Calculated properties

We ran r²SCAN on the (001) surface plane of CuGaAl₄Se₈ (space group P-42m) (terminated by half a layer of Cu, with 2 Se beneath) and found that its mean of the two principal surface stresses (tension positive) is 0.1 N/m.
We ran r²SCAN on HfTa₂Ga₄ (space group I4/mmm) and found that its EFG tensor eigenvalue V_zz for Hf is 18.2 ×10²¹ V/m², its Hf quadrupolar asymmetry parameter η_Q is 0.00, its absolute value of eQV_zz/h at the hafnium nucleus is 1482 MHz, its position of the highest-frequency peak in the hafnium NQR spectrum is 318 MHz, its EFG tensor eigenvalue V_zz for Ta is -27.2 ×10²¹ V/m² and its Ta quadrupolar asymmetry parameter η_Q is 0.00.
We ran r2SCAN+U on Co₃Mn₇O₁₁ (space group Pm) and found that its formation energy is -1.72 eV atom⁻¹.
We ran r2SCAN with HSE06 band edges on Al on Zn's site in Bi2ZnZrO6 (space group R3) and found that its (1+/0) charge transition level above the VBM is 3.32 eV, its (1+/0) charge transition level below the CBM is 0.94 eV, its (0/1−) charge transition level above the VBM is 3.40 eV and its (0/1−) charge transition level below the CBM is 0.86 eV.
When Pd₉Sb₂Te (space group P4/mmm) is calculated with r²SCAN, the unscreened Drude plasma energy is 3.38 eV, the lowest plasmon energy ħω_pl is 13.81 eV, the LSPR quality factor −ε′/ε″ (λ = 633 nm) is 0.20, the solar absorptivity of the opaque material is 39 %, the visible light transmittance of a 10 nm film is 18 % and the width of the hyperbolic frequency range is 0.00 eV.
When Cu₂SiSe₃ (space group Cc) is calculated with r2SCAN shifted to the HSE06 gap, the calculated E_onset − E_g is 0.08 eV, the direct absorption onset at α = 10 μm⁻¹ is 2.02 eV, the optical absorption coefficient for vertical transitions at a wavelength of 589 nm is 12 per μm and the ideal solar cell efficiency for a 0.5 μm thick absorber with direct absorption only is 30.5 %.
We ran N12 on the (010) surface plane of Cd₄ZnTe₅ (space group Cm) (6.8 Å film) and found that its valence band maximum below the vacuum level is 5.02 eV.
When ZrTiNi₂ (space group Amm2) is calculated with r²SCAN, the unscreened Drude plasma energy is 3.31 eV, the minimum principal-axis bare plasma energy ħω_p,min is 2.97 eV, the lowest plasmon energy ħω_pl is 15.17 eV, the solar absorptivity of the opaque material is 42 %, the visible light transmittance of a 10 nm film is 21 % and the width of the hyperbolic frequency range is 0.00 eV.
When TiSi₂S₆ (space group P-31m) is calculated with MACE-MPA-0 (machine-learned potential), the mean atomic volume is 17.6 Å^3/atom.
When orthorhombic In₂Mo₃O₁₂ is calculated with r²SCAN (remark: has imaginary modes), the static dielectric constant κ is 6.3.
When SrNpZrO₆ (space group P-31c) is calculated with r2SCAN shifted to the HSE06 gap, the refractive index perpendicular to the c axis at 589 nm is 2.07 and the refractive index along the c axis at 589 nm is 1.86.
We ran r²SCAN on Ag₁₂Zn₃In (space group P4/mmm) and found that its density of states at the Fermi level is 0.27 per eV per atom.
When ZnMnTi(PO4)3 (space group Cc) is calculated with r2SCAN+U shifted to the HSE06 gap, the index of refraction at 589 nm almost perpendicular to the ab-plane is 1.84, the b-axis refractive index at 589 nm is 1.88 and the n (λ = 589 nm, E at 3° to a) is 1.89.
We ran rVV10 on Cd5HgS6 (space group P1) and found that its mean atomic volume is 23.0 Å^3/atom.
We ran HSE on Si₂AsP (space group R3m) and found that its calculated smallest valence-to-conduction band separation at the same k-point is 2.40 eV.
We ran r2SCAN+rVV10 on Rb₃Pb₂NpTe₆ (space group C2/m) and found that its magnitude of the Np spin magnetic moment with spin-orbit coupling is 3.04 Bohr magnetons.
When CaSc₂Te₄ (space group P2/m) (at 300 K) is calculated with r2SCAN+rVV10, the κ_lat (a axis) is 4.8 W/m·K, the κ_lat (b axis) is 5.8 W/m·K and the lattice thermal conductivity along [001] is 3.2 W/m·K.
We ran GGA-PBEsol on Cs₃RbPd₂Te₄ (space group C2) (at 2 GPa) (remark: without LO-TO splitting) and found that its maximum zone-center phonon frequency (no LO-TO splitting) is 213 cm-1.
When FeTe₃O₇Br (space group P2₁/c) is calculated with HSE, the calculated smallest valence-to-conduction band separation at the same k-point is 2.81 eV and the calculated E_g (with SOC) is 2.76 eV.
We ran r²SCAN on Y7Mg (space group Fm-3m) and found that its net spin moment is 0.00 μB/atom.
When BaPuBr₆ (space group R-3) is calculated with r2SCAN+U, the mean atomic volume is 38.7 Å^3/atom.
We ran r2SCAN+rVV10 with HSE06 band edges on P4/mmm TiAl(110) on P-3m1 MgBe2N2(10-11) (remark: this method failed a lab check: a barrier's change between two metals on one substrate) and found that its n-type barrier height is 3.03 eV and its p-type barrier height is 2.39 eV.
When the (10-1) surface of Ga2V2O7 (space group C2/c) (ending in 2 O over V (out of GaV), Ga (out of GaV) and O, from the bulk band edges) is calculated with r2SCAN+U, the surface electron affinity (EA) is 5.09 eV.
We ran GGA-PBEsol on Ta₂FeIr₃ (space group Cmmm) and found that its θ_D from elastic constants is 386.8 K.
When the (11-20) surface plane of AgC₂N₃ (space group P3₁21) (terminated by AgC₂N₄ (out of Ag₃C₂N₄), with 2 C, 2 N, Ag₃C₂N₄ and 2 C beneath, from the bulk band edges) is calculated with r2SCAN+rVV10, the surface electron affinity (EA) is 3.28 eV.
When KNa2InCl6 (space group R3) is calculated with r2SCAN+rVV10, the effective mass of electrons in the (001) plane is 0.90 mₑ and the electron effective mass m_e* along the c direction is 0.94 mₑ.
When La₂Mg₄RhPt (space group Amm2) is calculated with r²SCAN, the avg. Bader charge (La) is 1.19 e, the avg. Bader charge (Mg) is 1.02 e, the avg. Bader charge (Rh) is -3.28 e and the avg. Bader charge (Pt) is -3.21 e.
When ScPt6Cu5 (space group P2/m) is calculated with r²SCAN, the plasma frequency is 5.02 eV, the RMS Fermi velocity is 6.08 ×10⁵ m/s, the electrical resistivity times electron MFP is 12.5 ×10⁻¹⁶ Ω m², the min. plasma freq. is 4.45 eV, the plasma frequency along the direction where it is highest is 5.56 eV and the ρλ product along the best axis is 10.0 ×10⁻¹⁶ Ω m².
When CsCN₅ (space group P2₁/c) is calculated with r²SCAN, the N a-axis RMS displacement at 298 K is 0.151 Å, the r.m.s. amplitude of vibration of nitrogen parallel to the b axis at 298 K is 0.153 Å and the √⟨u_c²⟩ of N at 298 K is 0.160 Å.
When ScPt₂Zn (space group I4/mmm) is calculated with GGA-PBEsol, the near-Fermi-level density of states (DOS, window half-width ≈ 0.2 eV) is 0.286 states/eV per atom, the ⟨v_F⟩ is 7.484 10⁵ m/s, the G_VRH is 70.63 GPa, the E_Hill is 187.2 GPa, the second-order elastic constant C11 is 231.8 GPa and the second-order elastic constant C12 is 153.8 GPa.
We ran r²SCAN on LaRhGa₁₁ (space group C2/m) and found that its volume-specific absorption cross-section σ_abs/V of a small sphere in H₂O (400–700 nm) is 8.3 μm²/μm³ and its volume-specific absorption cross-section σ_abs/V of a small sphere in H₂O (700–1350 nm) is 2.3 μm²/μm³.
When Tl₂CuI₃ (space group Pnnm) is calculated with r2SCAN+rVV10, the DOS effective mass m_d* of the conduction band is 0.26 mₑ, the 300 K effective density of conduction-band states N_C is 3.4e+18 per cm³, the energy separation to the next conduction band is 0.21 eV, the hole effective mass is 3.2 mₑ, the density of states effective mass of holes is 4.8 mₑ and the effective density of states for holes at T = 300 K is 2.7e+20 per cm³.